Calculated properties

r2SCAN with HSE06 band edges run on V3Ge/GaN(000-1) (remark: this method failed its lab check) finished: Schottky barrier Φn = 0.89 eV, Schottky barrier Φp = 2.27 eV
r2SCAN+rVV10 run on a-Zn0.54Sn0.46O1.46 (remark: a learned potential made the glass; this method failed its lab check; its conductivities tend to be low) finished: κAF(300 K) = 0.827 W m⁻¹ K⁻¹, 300 K thermal diffusivity = 0.314 mm²/s